Calculated properties

KTaO3 (space group Pm-3m) was studied in GGA-PBEsol, where its unit cell volume (5 atoms) equals 63.29 Å³.

Ge2SbGaS5 (space group P3m1) was studied in rev-vdW-DF2, where its unit cell volume (9 atoms) equals 186.8 Å³.

Co4NbV3 (space group I4/mmm) was studied in HSE06 hybrid DFT, where its unit cell volume (Z = 2) equals 189.8 Å³.

Mo6MnFeAl4C4 (space group Cm) was studied in GGA-PBEsol, where its unit cell volume equals 397.9 Å³ and its number of formula units Z equals 2.

C16H8F2N2Se2 (space group P21/c) was studied in rVV10, where its unit cell volume equals 690.8 Å³ and its number of formula units Z equals 2.

Ni2AgCu2Al5 (space group C2/m) was studied in EAM (force field) (remark: doubtful: it relaxed to a cell whose proportions differ from the given one's by over 8%), where its unit cell volume equals 318.5 Å³, its number of atoms in the cell equals 20 and its volume per atom equals 15.93 Å³.

SrLa2SnO6 (space group R3) was studied in r2SCAN meta-GGA, where its unit cell volume (hexagonal axes, Z = 3) equals 474.2 Å³.

Within r2SCAN meta-GGA, Ag5Ga3 (space group C2/m) is found to have a unit cell volume (16 atoms) of 270.8 Å³ and a volume per atom of 16.92 Å³.

Within r²SCAN+rVV10, PdNiSn (space group P4/nmm) is found to have a unit cell volume (6 atoms) of 94.12 Å³.

CuAlCrO4 (space group Imma) was studied in r²SCAN+U, where its unit cell volume equals 275.5 Å³ and its number of formula units Z equals 4.

BaAl2Te4 (space group I422) was studied in SCAN, where its unit cell volume equals 501.1 Å³ and its number of atoms in the cell equals 14.

Within rev-vdW-DF2, CoBr2 (space group P-3m1) is found to have a unit cell volume of 70.94 Å³ and a number of formula units Z of 1.

Within GGA-PBEsol, orthorhombic CrAs is found to have a unit cell volume of 120.0 Å³ and a number of atoms in the cell of 8.

Ta4VN5 (space group P-6m2) was studied in r2SCAN meta-GGA, where its unit cell volume equals 104.2 Å³ and its number of atoms in the cell equals 10.

Within r2SCAN meta-GGA, Heusler Pd2HfAl is found to have a unit cell volume of 260.5 Å³ and a number of formula units Z of 4.

PdSiS (space group Pca21) was studied in GGA-PBEsol, where its unit cell volume (12 atoms) equals 191.6 Å³.